Computed values

GFN1-xTB (tight binding) predicts that 2H-indium(III) arsenide has a unit-cell volume of 112.5 Å³ and a number of atoms in the cell of 4.

PET-OMat-S (machine-learned potential) predicts that In2AsSb (space group #160) has a unit-cell volume (hexagonal axes) of 793.4 Å³ and a number of formula units Z of 6.